First-principles data

crystal; space group; functional; absorption coefficient at 589 nm from direct transitions [per μm]; ideal solar cell efficiency for a 0.5 μm thick absorber with direct absorption only [%]
KNa2Bi; Fm-3m; r2SCAN+rVV10 shifted to the HSE06 gap; 12; 15.2